DFT results

formula; space group; theory; result
ScSi2; I41/amd; DFT (r2SCAN); "ε_2^inter(0.5 eV) 71; ε_2^inter(0.75 eV) 40; ε_2^inter(1 eV) 22; ε_2^inter(1.25 eV) 21; ε_2^inter(1.5 eV) 16; ε_2^inter(2 eV) 20"
La2Rh3GaGe4; #115; DFT (r2SCAN); "ε_2^inter(0.5 eV) 62; ε_2^inter(0.75 eV) 37; ε_2^inter(1 eV) 31; ε_2^inter(1.25 eV) 29; ε_2^inter(1.5 eV) 20; ε_2^inter(2 eV) 13"
Mg8Ag2Ga; Immm; DFT (r2SCAN); "ε_2^inter(3 eV) 7.4; ε_2^inter(5 eV) 1.4"
SrLa4Y3Se8; #166; r2SCAN+rVV10; "ε_2^inter(0.5 eV) 20; ε_2^inter(0.75 eV) 5.4; ε_2^inter(1 eV) 2.6; ε_2^inter(1.25 eV) 1.9; ε_2^inter(1.5 eV) 1.8; ε_2^inter(2 eV) 2.9"
CaPd4InSn2; #166; DFT (r2SCAN); "ε_2^inter(0.5 eV) 63; ε_2^inter(0.75 eV) 25; ε_2^inter(1 eV) 13; ε_2^inter(1.25 eV) 13; ε_2^inter(1.5 eV) 13; ε_2^inter(2 eV) 9.5"
Y6SnS4; #63; DFT (r2SCAN); "ε_2^inter(3 eV) 5.5; ε_2^inter(5 eV) 4.6"
Ta2S3; #11; DFT (r2SCAN); "ε_2^inter(0.5 eV) 33; ε_2^inter(0.75 eV) 22; ε_2^inter(1 eV) 17; ε_2^inter(1.25 eV) 14; ε_2^inter(1.5 eV) 9.0; ε_2^inter(2 eV) 7.1"
La4RuCu3; #123; DFT (r2SCAN); "ε_2^inter(3 eV) 13; ε_2^inter(5 eV) 8.0"
Ca2Al3; Fdd2; DFT (r2SCAN); "ε_2^inter(3 eV) 9.5; ε_2^inter(5 eV) 4.5"
FeNi3; Pmmm; DFT (r2SCAN); "ε_2^inter(3 eV) 14; ε_2^inter(5 eV) 4.8"
ScNi6As4; #187; DFT (r2SCAN); "ε_2^inter(3 eV) 13; ε_2^inter(5 eV) 10"
Hf2Mo; #139; DFT (r2SCAN); "ε_2^inter(0.5 eV) 42; ε_2^inter(0.75 eV) 53; ε_2^inter(1 eV) 34; ε_2^inter(1.25 eV) 23; ε_2^inter(1.5 eV) 19; ε_2^inter(2 eV) 15"
PtCu5; #8; DFT (r2SCAN); "ε_2^inter(0.5 eV) 58; ε_2^inter(0.75 eV) 28; ε_2^inter(1 eV) 22; ε_2^inter(1.25 eV) 24; ε_2^inter(1.5 eV) 21; ε_2^inter(2 eV) 19"
HfZn2Ge2; #63; DFT (r2SCAN); "ε_2^inter(0.5 eV) 48; ε_2^inter(0.75 eV) 42; ε_2^inter(1 eV) 51; ε_2^inter(1.25 eV) 43; ε_2^inter(1.5 eV) 39; ε_2^inter(2 eV) 32"
Zr4CuO2; #63; DFT (r2SCAN); "ε_2^inter(3 eV) 13; ε_2^inter(5 eV) 8.1"
PdNF; #2; r2SCAN+rVV10; "ε_2^inter(0.5 eV) 6.1; ε_2^inter(0.75 eV) 4.8; ε_2^inter(1 eV) 4.9; ε_2^inter(1.25 eV) 2.5; ε_2^inter(1.5 eV) 1.9; ε_2^inter(2 eV) 1.8"
La2RhS; #63; r2SCAN+rVV10; "ε_2^inter(0.5 eV) 34; ε_2^inter(0.75 eV) 29; ε_2^inter(1 eV) 27; ε_2^inter(1.25 eV) 22; ε_2^inter(1.5 eV) 18; ε_2^inter(2 eV) 12"
Sb5Se; #44; r2SCAN+rVV10; "ε_2^inter(3 eV) 7.6; ε_2^inter(5 eV) 3.1"
TiTa4W3; #47; DFT (r2SCAN); "ε_2^inter(3 eV) 17; ε_2^inter(5 eV) 20"
YTh2P3; Immm; DFT (r2SCAN); "ε_2^inter(0.5 eV) 4.3; ε_2^inter(0.75 eV) 1.5; ε_2^inter(1 eV) 0.93; ε_2^inter(1.25 eV) 0.78; ε_2^inter(1.5 eV) 0.76; ε_2^inter(2 eV) 2.7"
YPd5Sn2; Immm; DFT (r2SCAN); "ε_2^inter(0.5 eV) 69; ε_2^inter(0.75 eV) 40; ε_2^inter(1 eV) 36; ε_2^inter(1.25 eV) 23; ε_2^inter(1.5 eV) 16; ε_2^inter(2 eV) 17"
Ca5Sn4; #12; DFT (r2SCAN); "ε_2^inter(0.5 eV) 6.7; ε_2^inter(0.75 eV) 6.8; ε_2^inter(1 eV) 12; ε_2^inter(1.25 eV) 13; ε_2^inter(1.5 eV) 14; ε_2^inter(2 eV) 20"
Y6P5S; #12; DFT (r2SCAN); "ε_2^inter(3 eV) 8.3; ε_2^inter(5 eV) 8.4"
Sc4RuIr3; #139; DFT (r2SCAN); "ε_2^inter(3 eV) 9.1; ε_2^inter(5 eV) 18"